First-principles data

Tl2CdI2F2 (I4/mmm) | r2SCAN+rVV10 | volume of the unit cell (Z = 2): 367.9 Å³